Calculations on SrGaSb [Pnma] with r²SCAN+rVV10 yield a states at Fermi level with spin-orbit coupling of 0.06 per eV per atom.
Calculations on La₄Bi₂N [I4/mmm] with r²SCAN+rVV10 yield a states at Fermi level with spin-orbit coupling of 0.56 per eV per atom.
Calculations on Nb₃V₃Sn₂ [Pmm2] with r2SCAN yield a states at Fermi level with spin-orbit coupling of 0.95 per eV per atom.
Calculations on MgPt₃B [R-3m] with r2SCAN yield a states at Fermi level with spin-orbit coupling of 0.19 per eV per atom and a cohesive energy with spin-orbit coupling of 5.24 eV/atom.
With r2SCAN, we obtain for In₆SnBi [P4/mmm] a states at Fermi level with spin-orbit coupling of 0.47 per eV per atom.
Calculations on BaPdPtGa5 [Imm2] with r2SCAN yield a states at Fermi level with spin-orbit coupling of 0.28 per eV per atom.
With r2SCAN, we obtain for Zr₃AuN [Cmcm] a states at Fermi level with spin-orbit coupling of 0.63 per eV per atom.
With r2SCAN, we obtain for IrGa₂Al [Cmcm] a states at Fermi level with spin-orbit coupling of 0.33 per eV per atom.
Calculations on Y₂Mg₃Pt₄ [P2₁/c] with r2SCAN yield a states at Fermi level with spin-orbit coupling of 0.38 per eV per atom and a cohesive energy with spin-orbit coupling of 4.75 eV/atom.
Calculations on Sc₂CrIrO₈ [Cmmm] with r2SCAN yield a states at Fermi level with spin-orbit coupling of 0.08 per eV per atom and a cohesive energy with spin-orbit coupling of 5.71 eV/atom.
Calculations on V2WFe [P4/mmm] with r2SCAN yield a states at Fermi level with spin-orbit coupling of 0.65 per eV per atom and a cohesive energy with spin-orbit coupling of 5.41 eV/atom.
Calculations on HfFe₄Au [F-43m] with r2SCAN yield a states at Fermi level with spin-orbit coupling of 0.39 per eV per atom.